{"formula": "Ba7PdZn", "sg": "C2/m", "xc": "DFT (r2SCAN)", "density [g/cm³]": 4.11, "cohesive energy [eV/atom]": 2.36}
{"formula": "SrPdHfTe3", "sg": "Cmcm", "xc": "r²SCAN+rVV10", "density [g/cm³]": 7.77, "energy above competing phases [meV/atom]": 106, "cohesive energy [eV/atom]": 4.57, "states at Fermi level [per eV per atom]": 0.17}
{"formula": "Tl2NiMnO6", "sg": "R3", "case": "transition: Curie", "xc": "r²SCAN+U fit to orders, mean field", "mean-field Curie temperature by the fit to orders [K]": 222}
{"formula": "CuSiB6", "sg": "Cmce", "xc": "HSEsol", "formation energy [eV per atom]": 0.01}